When BaInVF<sub>6</sub> (#156) is calculated with r2SCAN+U, the electron band mass is 29.00 m_0.

When MgCdO2 (Cm) is calculated with DFT-HSE06, the theoretical E<sub>gap</sub> is 2.42 eV.

When an O monovacancy in La<sub>3</sub>AlO<sub>6</sub> (#36) (8b lattice site, (x, y, z) = (0.16, 0.01, 0.27), growth limit where this defect forms most easily) is calculated with r2SCAN with HSE06 band edges, the midgap formation energy is -0.83 eV.

We ran DFT-r2SCAN on a neutral Rh-on-Zr antisite in HfZrMoRh (#216) (32 atoms/cell) and found that its electronic DOS in a window of about ±0.4 eV centered on the Fermi energy is 0.674 states/eV per atom.